1. NbOBr2 (space group C2): r²SCAN, averaged at 300 K direction-averaged hole mass 8.25 m_e
2. CuAlSi2As4 (space group Pc): a calculation of effective masses (r²SCAN on HSE06's structure, without spin-orbit coupling) direction-averaged hole mass 0.68 m_e, DOS effective mass of electrons m_de 0.83 m_e, minimum directional electron effective mass 0.23 m_e, effective electron mass m_n* in the direction of largest mass 1.77 m_e, vertical energy gap from the conduction band edge to the next band up 0.48 eV, valence-band DOS effective mass 0.86 m_e
3. demicheleite-(Br) (BiSBr): r²SCAN, averaged at 300 K direction-averaged hole mass 1.50 m_e
4. ZnGaBO4 (space group I-4): a calculation of effective masses (r²SCAN on HSE06's structure, without spin-orbit coupling) direction-averaged hole mass 2.76 m_e, DOS effective mass of electrons m_de 0.38 m_e, minimum directional electron effective mass 0.38 m_e, effective electron mass m_n* in the direction of largest mass 0.39 m_e, vertical energy gap from the conduction band edge to the next band up 4.29 eV, valence-band DOS effective mass 4.30 m_e
5. RbAcSiSe4 (space group P21/m): r²SCAN+rVV10, averaged at 300 K direction-averaged hole mass 0.67 m_e
6. Ba2CrS2Br2 (space group I4/mmm): r²SCAN+rVV10, averaged at 300 K direction-averaged hole mass 3.93 m_e
7. ZnCl2 (space group R-3m): r²SCAN+rVV10, averaged at 300 K direction-averaged hole mass 1.981 m_e